Simulation summary

BaRuZnGe₂ (I4̄m2, no. 119) / r2SCAN-L / volume of the conventional unit cell: 220.4 Å³ / number of atoms in the cell: 10 / volume per atom: 22.04 Å³
Y3CuZn3Si2 (P-62m) / r2SCAN meta-GGA / volume of the conventional unit cell (Z = 1): 167.9 Å³ / volume per atom: 18.65 Å³
Ba₄SrTe₅ (R3̄m, no. 166) / MS-PBEl / volume of the conventional unit cell (hexagonal axes): 1312 Å³ / number of formula units Z: 3 / volume per atom: 43.72 Å³
Ag₃Au₃Sn₄Sb₄ (P1̄, no. 2) / OFR2 / volume of the conventional unit cell (Z = 1): 334.3 Å³ / volume per atom: 23.88 Å³